According to r2SCAN+rVV10, CaPb3I8 (R-3m, rhombohedral) has a convex hull distance ΔE_hull of 1 meV/atom, an E_coh of 2.94 eV per atom, a theoretical density of 5.54 g/cm3 and a formation energy per atom including spin-orbit coupling of -0.940 eV per atom.